Computed values

| formula | symmetry | system | functional | remark | result |
|---|---|---|---|---|---|
| ScTiAs₂ | R3̄m | - | r²SCAN | - | D(E_F) 0.48 per eV per atom |
| Cr4GaC2P | P-6m2 | - | r²SCAN | - | rigidity modulus 86.3 GPa; Young modulus 215 GPa; Poisson's ratio ν 0.24; calculated density 6.01 g/cm³; K 139 GPa; universal elastic anisotropy (A_U) 0.40 |
| CaAg₆O₈ | Fm3̄m | - | r²SCAN | - | bulk modulus B_0 110 GPa |
| Cs₂RaI₄ | C2/m | - | HSE06 | - | computed E_g 4.36 eV |
| thortveitite (Sc₂Si₂O₇) | - | F_O | the study of a defect (r²SCAN, against HSE06's band edges) | - | E_form (mid-gap Fermi level, growth conditions favoring the defect) 0.09 eV |
| ZnIr₂S₄ | Fd3̄m | - | r²SCAN | - | B/G 2.20; longitudinal speed of sound 5.04 km s⁻¹; v_t 2.68 km s⁻¹; average sound velocity 3.00 km s⁻¹; Debye temp. 341 K; κ_min 0.85 W/m-K |
| TaNbNi₆ | P4/mmm | - | r²SCAN | - | calculated density 10.80 g/cm³; signed distance to the hull of all other phases (positive above) 4 meV atom⁻¹; cohesive energy of the solid 5.60 eV/atom; Fermi-level density of states 0.37 per eV per atom |
| Y₂MnSnO₆ | R3 | - | r²SCAN+U | - | antiferromagnetic ordering temperature 2.3 K; mean-field transition temperature T_MF 5.1 K; Weiss temperature θ_W -13 K; energy span of the magnon dispersion 0.97 meV; fastest spin-wave speed 0.60 km s⁻¹; slowest spin-wave velocity v_sw 0.17 km s⁻¹ |
| PuSnOSe₂ | P4/nmm | - | r²SCAN+rVV10 | - | Pu 6d partial density of states at the Fermi level per eV per Pu atom 0.061; Pu 5f partial density of states at the Fermi level per eV per Pu atom 1.42; Sn 5s partial density of states at the Fermi level per eV per Sn atom 0.27; Sn 5p partial density of states at the Fermi level per eV per Sn atom 0.16; O 2p partial density of states at the Fermi level per eV per O atom 0.047; Se 4p partial density of states at the Fermi level per eV per Se atom 0.26 |
| crystalline Ti₃NbC₄ gate electrode on a-HfO₂ | - | - | r²SCAN | a learned potential made the glass | workfunction of the detached gate metal 3.840 eV; W_sep (unrelaxed) 1.756 J m⁻² |
| Al2Si2O5(OH)4 | Cc | - | r²SCAN+rVV10 | - | electron effective mass at 26° from [101] 0.47 mₑ; electron effective mass along b 0.49 mₑ; [101̄]-direction electron mass 0.50 mₑ |
| La₆RuIr₂Pd | R3 | - | r²SCAN | - | Ir 5d electron count per atom (filled states) 8.0; Ir 5d-band center vs. E_F (occupied states) -2.62 eV; Pd 4d electron count per atom (filled states) 9.2; Pd 4d-band center vs. E_F (occupied states) -3.48 eV |
| HoAg2In | Fm-3m | - | r²SCAN | - | free-carrier plasma frequency 5.13 eV; rms electron group velocity at E_F 7.82 ×10⁵ m/s; interconnect figure of merit ρλ 15.8 ×10⁻¹⁶ Ω m² |
| Ba₃Er₄O₉ | R32 | - | r²SCAN | - | B/G 2.09; longitudinal speed of sound 4.99 km s⁻¹; v_t 2.69 km s⁻¹; average sound velocity 3.01 km s⁻¹; Debye temp. 351 K; κ_min 0.89 W/m-K |
| Ni₂Rh₄IrPt | P4/mmm | - | r²SCAN | - | ρλ along the worst axis 9.71 ×10⁻¹⁶ Ω m²; spin polarization of the current -34 % |
| CsK₃Au₄ | R3̄m | - | HSE06 | HSE06's gap comes out well under the semilocal one, so its electrons may have settled in another state | computed E_g 0.00 eV |
| Zn₂VWO₆ | P2₁/c | - | r²SCAN+U | - | electron effective mass along b 1.3 mₑ; electron effective mass at 3° from the a axis 1.4 mₑ; electron mass 3° off the ab-plane normal 13 mₑ |
| Ta₄Pd₃S₁₆ | C2/m | - | r²SCAN+rVV10 | - | shortest interlayer contact distance d_min 3.36 Å |
| C₁₃H₁₇ClN₄O₃ | P1̄ | - | r²SCAN+rVV10 shifted to the HSE06 gap | - | zero-frequency electronic refractive index 1.80; high-frequency dielectric constant 3.23; n(589 nm) 1.87; Δn (long-wavelength limit) 0.380; optical anisotropy Δn (589 nm) 0.501; Abbe no. 11 |
| Sc₄Ni₂ZnGa | R3̄m | - | r²SCAN | - | mean atomic volume 17.1 A^3/atom |
| Au₆InSn₂ | C2/m | [100], [010] shear strain component = +2.25% | PBEsol | - | mean nearest-neighbour (NN) spacing 2.829 Å; minimum first-shell distance around In 2.835 Å; longest In bond length in the first coordination shell 2.913 Å |
| Rb₃Pt₂O₄ | Cmcm | - | r²SCAN | - | convex hull distance ΔE_hull 0.0 meV atom⁻¹; cohesive energy of the solid 3.96 eV/atom; calculated density 6.61 g/cm³; formation energy per atom including spin-orbit coupling -1.189 eV/atom |
| MgLa₃O | Pm3̄m | +1% [001] uniaxial strain | r²SCAN | - | mean density of states in a window of roughly ±0.2 eV centred on E_F 0.725 states/eV per atom; E(ε) − E(0) 0.643 meV atom⁻¹; tension-positive uniaxial stress 0.812 GPa |
| Zr₈V | I4/mmm | +1.5% isotropic strain within the (001) plane | PBEsol | - | mean atomic volume 21.2 A^3/atom |
| PtH₂Cl₆ | C2/c | - | r²SCAN+rVV10 | - | vibrational free energy F_vib at T = 50 K 70 meV atom⁻¹; vibrational free energy F_vib at T = 100 K 65 meV atom⁻¹; vibrational free energy F_vib at T = 200 K 46 meV atom⁻¹; vibrational free energy F_vib at T = 298 K 18 meV atom⁻¹; vibrational free energy F_vib at T = 600 K -107 meV atom⁻¹; vibrational free energy F_vib at T = 1000 K -328 meV atom⁻¹ |
| CrCoAs₂ | P3̄m1 | - | r²SCAN | - | interband ε_2 at 0.5 eV 26; interband ε_2 at 0.75 eV 24; interband ε_2 at 1 eV 21; interband ε_2 at 1.25 eV 18; interband ε_2 at 1.5 eV 16; interband ε_2 at 2 eV 15 |
| CdZnSe₂ | P4̄m2 | (100) slab, terminated by CdSe over ZnSe, from the bulk band edges | r²SCAN+rVV10 | - | conduction band minimum below the vacuum level 4.53 eV |
| C₆H₈Cl₂N₂O₂Zn | Pc | electrons | r²SCAN+SOC | The electrons are so heavy that they may hop rather than move in bands, which the calculation assumes | thermopower S with 1e+18 carriers/cm³ at 900 K -781 uV/K; thermopower S with 1e+19 carriers/cm³ at 900 K -583 uV/K; thermopower S with 1e+20 carriers/cm³ at 900 K -384 uV/K; thermopower S with 1e+21 carriers/cm³ at 900 K -182 uV/K |
| CoIn3 | P42/mnm | - | r²SCAN | - | optical reflectivity R at 450 nm 61 %; optical reflectivity R at 550 nm 54 %; optical reflectivity R at 633 nm 50 %; optical reflectivity R at 650 nm 50 % |
| CoTeO₄ | P2/m | at 300 kelvin | r²SCAN+U+rVV10 | - | phonon thermal conductivity 14 W/m-K; κ_L (isotopically pure) 15 W/m-K; lattice thermal conductivity of a polycrystal with 100 nm grains 9.4 W/m-K; lattice contribution to the thermal diffusivity 5.7 mm²/s; heat capacity at constant volume (C_v) 2.55 MJ/(m³ K); specific-heat-weighted anharmonic phonon linewidth in percent of frequency 1.8 |
| MgHg₃S₄ | P4̄3m | Hgᵢ | HSE06 | further charges may be stable | (+2/+1) defect level above the top of the valence band 1.34 eV; (+2/+1) defect level below the bottom of the conduction band 0.02 eV; (+1/0) defect level above the top of the valence band 1.37 eV; (+1/0) defect level below the bottom of the conduction band 0.00 eV |
| VRhSb | F-43m | at 5 GPa | HSE06 | doubtful: the cells may be in different spin or electronic states, so their differences needn't come from the stated change | lowest Γ-point phonon frequency excluding acoustic modes (imaginary reported as negative) 198.2 1/cm |